DFT results

compound & symmetry & method & remark & result \\
\hline
CaCd$_2$BeTe$_4$ & I$\bar{4}$, no. 82 & r2SCAN+rVV10 & - & total magnetic moment per formula unit 0.00 μB \\
La$_2$Hf$_3$O$_9$ & C2/m, no. 12 & r2SCAN+rVV10 & - & magnetic moment 0.00 μB/formula unit \\
Cs$_2$BiCu$_3$F$_{11}$ & Pm, no. 6 & r2SCAN+U & the magnetic order is undecided & total magnetic moment per formula unit 0.00 μB \\
FeNi$_6$Zn & P4/mmm, no. 123 & MS-PBEl & - & magnetic moment 6.33 μB/formula unit \\
CrCo$_2$Sn & Fm$\bar{3}$m, no. 225 & DFT-HSE06 & another spin order may be lower & total magnetic moment 4.56 μB/formula unit \\
LaYCo$_2$O$_6$ & P$\bar{3}$m1, no. 164 & DFT-PBEsol & not the ground state & total magnetic moment 4.42 μB/formula unit \\
Fe$_2$PtNiSi$_4$ & Amm2, no. 38 & DFT-r2SCAN & another spin order may be lower & magnetic moment 2.85 μB/formula unit \\
GaBi & Pbcm & r2SCAN+rVV10 & - & total magnetic moment per formula unit 0.00 μB \\
orthorhombic SrSnO3 & Pnma & DFT-r2SCAN & - & total spin moment per formula unit 0.00 μB \\
Cs$_5$Co$_3$O$_8$ & C2, no. 5 & r2SCAN+U & the magnetic order is undecided & magnetic moment 6.00 μB per formula unit \\
RuAuBi2O6 & R3 & AM05 & - & net moment m per formula unit 0.00 Bohr magnetons \\
LuFe2O4 & R-3m & DFT-HSE06 & in its own antiferromagnetic order & magnetic moment 0.00 μB per formula unit \\